Simulation summary

r²SCAN predicts that NbMnNiBe3 (R3m, #160) has a total magnetic moment of 2.00 μB/formula unit.
HSE gives Hf3VC2Si2 (P3m1) (remark: another spin order may be lower) a total magnetic moment of 1.04 μB/formula unit.
PBE+D3 predicts that layered LiVO2 (remark: in its own antiferromagnetic order) has a total magnetic moment of 0.00 μB/formula unit.
r2SCAN+rVV10 gives PdZnIn (Cmcm, #63) a total magnetic moment of 0.00 μB/formula unit.